DFT results

1. Ca₂SrSe₃ [Immm, #71]: MS0 unit-cell volume 338.1 Å³, number of formula units Z 2
2. Mo₂N [I4₁/amd, #141]: DFT-PBEsol volume of the conventional unit cell (12 atoms) 141.4 Å³
3. C15 ZrMo2 [Fd-3m]: DFT-r2SCAN unit-cell volume (24 atoms) 437.5 Å³
4. HfCaO₂Te [I4mm, #107]: DFT-PBE conventional cell volume (Z = 2) 179.0 Å³
5. alpha-As₂Te₃ [C2/m, #12]: r²SCAN+rVV10 volume of the unit cell (20 atoms) 587.0 Å³, volume per atom 29.35 Å³
6. Co4Ag [C2]: PET-OMat-S (machine-learned potential) unit cell volume 249.2 Å³, number of formula units Z 4, volume per atom 12.46 Å³
7. CdZn5Se3S3 [Pmm2]: DFT-HSE06 cell volume V (12 atoms) 268.7 Å³
8. In₃LuSr₂O₈ [R-3m, #166]: DFT-PBEsol unit cell volume (hexagonal axes) 640.7 Å³, number of formula units Z 3
9. Sn₂NiSrSi [I4mm, #107]: DFT-HSE06 unit cell volume (10 atoms) 217.6 Å³
10. GaZn₃PAs₂ [P-6m2, #187]: DFT-r2SCAN conventional cell volume (7 atoms) 139.2 Å³
11. CsCl-type InRh: OFR2 unit-cell volume (2 atoms) 32.51 Å³
12. Au₃Sc₂Sb₃ [Imm2, #44]: HSEsol conventional cell volume 383.8 Å³, number of atoms in the cell 16
13. Pt2CdGa [P4/mmm]: TM unit cell volume (Z = 1) 62.47 Å³
14. Cd₃MgO₄ [Cm, #8]: DFT-r2SCAN volume of the conventional unit cell (16 atoms) 241.4 Å³
15. PaKO₃ [Pm-3m, #221]: DFT-r2SCAN unit cell volume 82.70 Å³, number of formula units Z 1, volume per atom 16.54 Å³
16. thoreaulite (Ta₂SnO₆): DFT-r2SCAN conventional cell volume (Z = 4) 466.9 Å³